- Ca3Y3Bi2Se4 (P-3m1): r2SCAN, with independent particles film's extinction coefficient k at 248 nm 1.63, film's refractive index n at 248 nm 2.44
- Sc4Bi3Se (R-3m, rhombohedral): r2SCAN, with independent particles film's extinction coefficient k at 248 nm 1.99, film's refractive index n at 248 nm 2.09